First-principles data

wurtzite-derived Mg2PN3
functional: r2SCAN
Frohlich binding (hole): 195 meV
Frohlich binding (electron): 102 meV

NbVW4Mo2 [P-4m2]
functional: r2SCAN
quadrupole coupling size (V): 0.447 MHz
highest NQR line (V): 0.096 MHz
field gradient Vzz (Mo): -0.74 ×10²¹ V/m²
field gradient's asymmetry (Mo): 0.52
quadrupole coupling size (Mo): 0.394 MHz
highest NQR line (Mo): 0.113 MHz

Li4GeIrO6 [C2]
functional: r²SCAN shifted to the HSE06 gap
computed onset above band gap: 0.01 eV
onset of direct absorption at 10 per μm: 1.72 eV
efficiency of an ideal solar cell 0.5 μm thick by direct absorption: 26.1 %

BiSbTe3 [R3m], antimony vacancy (V_Sb), Δμ at the growth limit of lowest defect ΔH_f
functional: r²SCAN+rVV10 with HSE06 band edges
remark: further charges may be stable
formation energy with Fermi level in mid gap: 0.13 eV

SbCl2F5 [P-1]
functional: r²SCAN+rVV10
elastic constant (C11): 133 GPa
elastic constant (C12): 3.4 GPa
elastic constant (C13): 5.1 GPa
elastic constant (C22): 24.3 GPa
elastic constant (C23): 7.3 GPa
elastic constant (C33): 18.3 GPa

LiAg3 [Pm-3m]
functional: MACE-MPA-0 (machine-learned potential)
longitudinal speed of sound in a polycrystal: 3.437 km/s
transverse speed of sound in a polycrystal: 1.719 km/s
elastic Debye temperature: 222.0 K

Rb4Cu2SbP [Amm2]
functional: r²SCAN+rVV10
formation energy: -0.39 eV/atom

Lu2CoAl3 [P63/mmc]
functional: r2SCAN
formation energy: -0.50 eV/atom

Sc2SbTe [P6_3/mmc]
functional: PET-OMat-S (machine-learned potential)
formation energy: -1.08 eV/atom

Mn2AuN [R-3m], (11-20) surface, 8.6 Å film
functional: HSE06
remark: doubtful
work function: 4.06 eV

BaLa2BeO5 [P21/c]
functional: r2SCAN
magnetic moment: 0.00 μB/atom

K5TlF6 [C2/m]
functional: r2SCAN
electron effective mass: 1.10 m_e

Ba2FeSbSe5 [Pnma]
functional: r²SCAN+rVV10
electron density of states mass: 4.4 m_e
effective density of conduction states at 300 K: 2.3e+20 per cm³
distance to the next conduction band of its spin: 0.00 eV
hole mass: 4.0 m_e
hole density of states mass: 4.0 m_e
effective density of valence states at 300 K: 2e+20 per cm³

C3H8CaNO7P [P2_1]
functional: r²SCAN+rVV10 and r²SCAN
strongest infrared line: 2867 cm-1
strongest infrared line's intensity: 2011 km/mol
total infrared intensity: 13425 km/mol
highest polar longitudinal frequency: 3522 cm-1

NaI (100) on a BP (100) substrate
functional: r²SCAN+rVV10 with HSE06 band edges
valence offset (film less substrate): -0.735 eV
conduction offset (film less substrate): 1.78 eV

Ti3NbZn2 [Cmmm]
functional: r2SCAN
states at the Fermi level: 0.95 per eV per atom